r2SCAN predicts that CoInO3 [Cmcm] has an elastic shear modulus of 72 GPa and a Young's modulus of 190 GPa.
r2SCAN predicts that SnO2 [Pbca] has a ΔE<sub>f</sub> of -1.73 eV/atom. Experiment gives SnO2 (tetragonal, P42/mnm) a formation enthalpy of -580.7 kJ/mol (298 K).
MS-PBEl predicts that V6CN2 [P-31m] has a cell volume per atom of 10.6 Å³/atom.
r2SCAN gives Hf<sub>6</sub>MnIn<sub>2</sub> [P-62m] an average Bader charge of Hf of 0.81 e, an average Bader charge of Mn of -2.00 e and an average Bader charge of In of -1.44 e.